DFT results

With GGA-PBEsol, we obtain for Cd2ZnHgTe4 (space group Pmm2) a volume of the unit cell (8 atoms) of 260.4 Å³.
With PET-MAD-S 1.6 (machine-learned potential), we obtain for SnCl₂F (space group I4/mmm, #139) a volume of the unit cell of 482.8 Å³, a number of formula units Z of 4 and a volume per atom of 30.17 Å³.
Calculations on Sc₇TiMo₂Al₆ (space group C2, #5) with GGA-PBEsol yield a volume of the unit cell (32 atoms) of 581.8 Å³.
Calculations on GaVO4 (space group Pnc2) with mBEEF yield a volume of the unit cell of 117.7 Å³, a number of formula units Z of 2 and a volume per atom of 9.811 Å³.
Calculations on Th₆FeGe₃ (space group Immm, #71) with r²SCAN yield a volume of the unit cell of 1054 Å³ and a number of formula units Z of 4.
With r²SCAN, we obtain for Sr₂BiI (space group R3̄m, #166) a volume of the unit cell (hexagonal axes, 12 atoms) of 496.2 Å³ and a volume per atom of 41.35 Å³.
Calculations on Zr₂HfGeO₈ (space group I4̄, #82) with DFT-LDA yield a volume of the unit cell of 251.7 Å³ and a number of formula units Z of 2.
With r²SCAN, we obtain for SrYAgTe3 (space group Pnma) a volume of the unit cell (Z = 4) of 751.7 Å³ and a volume per atom of 31.32 Å³.